Computed values

Li3LaBi2 (P-3m1), holes
functional: r²SCAN + SOC
remark: The undoped crystal's own electrons and holes change the coefficient by 10 μV/K or more up to 10¹⁹ per cm³ at 300 K, up to 10²⁰ at 600 K and up to 10²⁰ at 900 K, and the second set's often at heavier doping and lower temperature too. Those values, of which some even have their sign reversed, hang on the overlap, and on giving electrons and holes the same relaxation time. r2SCAN can close a real gap. HSE06 gives these bands no gap
Seebeck coefficient at 900 K and a carrier concentration of 1e+18 cm⁻³: -5 μV K⁻¹
Seebeck coefficient at 900 K and a carrier concentration of 1e+19 cm⁻³: 4 μV K⁻¹
Seebeck coefficient at 900 K and a carrier concentration of 1e+20 cm⁻³: 80 μV K⁻¹
Seebeck coefficient at 900 K and a carrier concentration of 1e+21 cm⁻³: 81 μV K⁻¹